* amorphous 83.7ZnO-16.3Al$_{2}$O$_{3}$ (mol%): r2SCAN+rVV10 (remark: a learned potential made the glass) density 4.706 g/cm³, Young's modulus 91.495 GPa, mean coordination of the cations 4.121, mean bond length 1.920 Å, formation energy -2.072 eV/atom
* GaCrF$_{4}$ (space group C2/c, no. 15): r2SCAN+U distance to the next valence band of its spin 1.20 eV
* Ba$_{2}$CuAu$_{3}$As$_{4}$ (space group P-4m2, no. 115): r²SCAN states at the Fermi level per eV per atom of its element (Ba 5d) 0.21, states at the Fermi level per eV per atom of its element (Cu 3d) 0.20, states at the Fermi level per eV per atom of its element (Au 5d) 0.21, states at the Fermi level per eV per atom of its element (As 4s) 0.028, states at the Fermi level per eV per atom of its element (As 4p) 0.61
* Ba$_{3}$Sc$_{4}$O$_{9}$ (space group R-3m, no. 166), constrained to the Ba$_{3}$Lu$_{4}$O$_{9}$ lattice: r²SCAN mean distance to the nearest neighbour 2.265 Å, mean distance from the Sc site to its 6 nearest neighbours 2.211 Å
* zinc-blende HgSe (space group F-43m), +2% biaxial strain in the (110) plane: SCAN theoretical band gap 0.00 eV [measured: unstrained HgSe (F-43m): band gap = 0.0 eV (zero-gap material)]
* SrNiF$_{4}$ (space group Cmc2$_{1}$, no. 36): r2SCAN+U and HSE06 strongest infrared line 252 cm-1, strongest infrared line's intensity 219 km/mol, total infrared intensity 1270 km/mol, highest polar longitudinal frequency 535 cm-1
* Ti$_{2}$Nb (space group I4/mmm, no. 139): r²SCAN Neel temperature 448 K, mean field temperature 648 K, magnon bandwidth 325 meV
* Y$_{3}$Ni$_{3}$Si (space group C2/m, no. 12): r²SCAN interband ε2 (3 eV) 9.9, interband ε2 (5 eV) 6.0